Computed values

Crystal, Symmetry, Case, Theory, Remark, Result
Nb6RhPt intermetallic, Pm-3, -, HSE06, -, calculated band gap 0.00 eV
yttrium platinum silicide (YPtSi2), Cmcm, -, r2SCAN, -, elastic constant (C44) 63.6 GPa; elastic constant (C55) 58.4 GPa; elastic constant (C66) 66.9 GPa
barium nickel oxide (BaNiO2), Cmcm, C atom occupying an O lattice site, r2SCAN with HSE06 band edges, further charges may be stable, unpaired electrons (charge 0) 0.00; unpaired electrons (charge -1) 1
rubidium thallium plutonium chloride (RbTlPuCl6), P-31c, -, HSE06, -, calculated band gap 2.20 eV
SrCaBN2Cl, Pnma, -, "r2SCAN+U ΔSCF, scaled to measurement", -, estimated energy of Ce³⁺'s lowest 4f-5d absorption 2.84 eV
ScZr2, C2/m, -, r2SCAN, -, reflectance (450 nm) 59 %; reflectance (550 nm) 60 %; reflectance (633 nm) 60 %; reflectance (650 nm) 60 %
SnHfO3, R3m, started as R3c, MACE-MPA-0 (machine-learned potential), -, energy relative to the R3m structure 0.00 meV/atom
CuAuSn, I4/mmm, "(100) surface, 4.1 Å film", r2SCAN, -, mean distance to the nearest neighbour 2.591 Å; distance between the film's outermost nuclei 2.688 Å; shortest distance between two atoms 2.553 Å
lithium nickel palladium fluoride (LiNiPdF6), P4_2nm, -, r2SCAN+U, -, energy above hull 23 meV/atom; density 4.69 g/cm³
barium nickel iridium silicide (Ba2NiIrSi2), P-4m2, -, r2SCAN+rVV10, -, resistivity times mean free path along worst axis 59.1 ×10⁻¹⁶ Ω m²
titanium manganese iridium silicide (TiMnIrSi), F-43m, at 600 K, r2SCAN, -, median free path (heat carriers) 23 nm; median speed (heat carriers) 3.0 km/s; median lifetime (heat carriers) 6.8 ps
Mg2IrGe2, P4/mbm, -, r2SCAN, -, states at the Fermi level 0.15 per eV per atom
HfZr3Se12, Cm, -3% uniaxial strain along [010], HSE06+D3, -, lattice constant a 10.83 Å; lattice constant b 7.252 Å; lattice constant c 10.52 Å; density 6.141 g/cm³; mean distance to the nearest neighbour 2.516 Å; shortest distance from Se to its first shell of neighbours 2.335 Å
Rb3Cr(O2)4, I-42m, -, r2SCAN, -, bulk modulus 36 GPa
TiNi4P2, P42/mnm, -, r2SCAN, -, magnetisation 0.10 T; spin polarisation at Fermi level 0.0 %
AgGeSbO5, C2/c, -, r2SCAN, -, highest polar longitudinal frequency 855 cm-1